Calculated properties

1. AgAlO2 [P63/mmc], Cl on O's site, in equilibrium with the phases into which the crystal would decompose: r2SCAN with HSE06 band edges (remark: further charges may be stable) formation energy at the VBM for charge state +1 2.30 eV, formation energy at the VBM for charge state 0 5.07 eV
2. Zn2VN3 (zinc vanadium nitride) [Cmc2_1, orthorhombic], nitrogen vacancy (Vac_N), 8b lattice site, (x, y, z) = (0.15, 0.18, 0.39), host decomposition phases as chemical reservoirs: r2SCAN with HSE06 band edges formation energy at the VBM for charge state +3 -0.63 eV, formation energy at the VBM for charge state +2 -0.49 eV, formation energy at the VBM for charge state +1 0.31 eV, formation energy at the VBM for charge state 0 2.05 eV
3. MgZnSe2 (magnesium zinc selenide) [P-4m2, tetragonal], iron substituting for magnesium (FeMg), growth conditions giving the lowest defect formation energy: r2SCAN+rVV10 with HSE06 band edges formation energy at the VBM for charge state +2 -0.12 eV, formation energy at the VBM for charge state +1 -0.80 eV, formation energy at the VBM for charge state 0 0.26 eV, formation energy at the VBM for charge state -1 3.14 eV
4. SrSc2O4 [Pnma], interstitial O, in the growth that favours it most: r2SCAN with HSE06 band edges (remark: further charges may be stable) formation energy at the VBM for charge state 0 2.25 eV, formation energy at the VBM for charge state -1 5.07 eV, formation energy at the VBM for charge state -2 7.80 eV
5. Sr2ScGaS5 (strontium scandium gallium sulfide) [Cmc2_1, orthorhombic], magnesium substituting for gallium (MgGa), growth conditions giving the lowest defect formation energy: r2SCAN with HSE06 band edges formation energy at the VBM for charge state +1 1.00 eV, formation energy at the VBM for charge state 0 1.04 eV, formation energy at the VBM for charge state -1 1.63 eV
6. LaV2O6(IO3) [Pbcm], N on O's site, site 4d at 0.46 0.78 0.25, in equilibrium with the phases into which the crystal would decompose: r2SCAN with HSE06 band edges (remark: further charges may be stable) formation energy at the VBM for charge state +3 1.51 eV, formation energy at the VBM for charge state +2 2.55 eV, formation energy at the VBM for charge state +1 3.84 eV, formation energy at the VBM for charge state 0 5.70 eV, formation energy at the VBM for charge state -1 7.35 eV
7. HgCd3Se4 (mercury cadmium selenide) [P-43m, cubic], mercury on the cadmium site (HgCd), growth conditions giving the lowest defect formation energy: r2SCAN+rVV10 with HSE06 band edges formation energy at the VBM for charge state +2 0.50 eV, formation energy at the VBM for charge state 0 0.06 eV
8. 4H-SiC [P6_3mc, hexagonal], iron substituting for silicon (FeSi), Wyckoff position 2b at (1/3, 2/3, 0.25), growth conditions that minimize the defect formation energy: r2SCAN with HSE06 band edges formation energy at the VBM for charge state +2 2.03 eV, formation energy at the VBM for charge state +1 2.38 eV, formation energy at the VBM for charge state 0 3.30 eV, formation energy at the VBM for charge state -1 4.73 eV, formation energy at the VBM for charge state -2 7.86 eV